First-principles data

- YCrAsS [P4/nmm, no. 129]: PBE magnetic moment 0.00 μB per formula unit
- Rb3TlF6 [P2_1/c, no. 14]: r2SCAN magnetic moment 0.00 μB/formula unit
- Rb2Pd2Hg [R-3m, no. 166]: r2SCAN+rVV10 (remark: the magnetic order is undecided) magnetic moment 0.16 μB per formula unit
- SrFeAl4 [Pmma, no. 51]: r2SCAN total magnetic moment 0.00 μB/formula unit
- RbGdSeS [P2/m, no. 10]: HSE06 (remark: another spin order may be lower) total spin moment per formula unit 7.0 μB
- Ti2SnN [Pmmn, no. 59]: r2SCAN net moment per formula unit 0.00 μB
- Pt4CoNiCu8 [P2/m, no. 10]: SOGGA (remark: another spin order may be lower) net magnetisation per formula unit 2.10 μ_B
- Mn5B3 [I4/mcm]: r2SCAN magnetic moment per formula unit 8.61 μB
- CoPtCu3Al3 [P4mm]: PBEsol+SOC (remark: another spin order may be lower) total spin moment 0.57 μB per formula unit
- Be2GeSiAs4 [I-4, no. 82]: r2SCAN net magnetic moment 0.00 μB per formula unit
- KVHFCl2 [Pmmm, no. 47]: PBEsol (remark: another spin order may be lower) net moment 2.00 μB/formula unit
- MgTi2O4 [Imma]: r2SCAN+U magnetic moment 0.00 μB/formula unit
- UPt3 [Pm-3m, no. 221]: r2SCAN total spin moment 2.18 μB/formula unit
- TiFeNi4Al2 [P4/mmm, no. 123]: r2SCAN magnetic moment 0.00 μB per formula unit
- Ta5Nb3O12 [R-3, no. 148]: HSE06 net moment per formula unit 0.00 μB
- Cu2ZnSiTeS3 [Pmn21]: r2SCAN magnetic moment 0.00 μB per formula unit
- MnIr2Zn [P4/mmm]: LDA (remark: not the ground state; doubtful) net magnetic moment 0.00 μB per formula unit
- tolbachite (CuCl2): PBE+D4 (remark: other calculations of this phase find no net moment) net magnetic moment 0.98 μB per formula unit
- SrInCoO4 [P-6, no. 174]: r2SCAN (remark: another spin order may be lower) net magnetic moment 1.34 μB/formula unit
- tau-MnAl: r2SCAN+SOC (remark: other calculations of this phase find no net moment) total magnetic moment per formula unit 2.71 μB
- BaRh3Ga2 [P6/mmm, no. 191]: r2SCAN net magnetic moment 0.00 μB per formula unit
- CuMnPu2O8 [Cmmm, no. 65]: r2SCAN+U net moment 8.00 μB/formula unit
- LaAlN2 [Pnma, no. 62]: r2SCAN total magnetic moment 0.00 μB/formula unit
- Ba2Bi2O [Pccm, no. 49]: r2SCAN total magnetic moment per formula unit 0.00 μB
- NaAg2PS4 [I222]: r2SCAN+rVV10 net magnetic moment 0.00 μB per formula unit
- Li2Y2FeS5 [P-1, no. 2]: r2SCAN net magnetic moment 0.00 μB/formula unit
- cubic LiZnSb: r2SCAN total magnetic moment 0.00 μB/formula unit
- CsThPd4Si2P2 [P4/mmm]: r2SCAN total spin moment 0.00 μB per formula unit
- TaIr6InB [F-43m, no. 216]: r2SCAN total spin moment 0.00 μB/formula unit
- Rb2K3TeO6 [C2/m, no. 12]: r2SCAN total spin moment per formula unit 1.00 μB
- BaSe7O15 [Pm]: r2SCAN+rVV10 magnetic moment 0.00 μB/formula unit
- PtCo5Al6 [Cmmm, no. 65]: PBEsol magnetic moment per formula unit 1.44 μB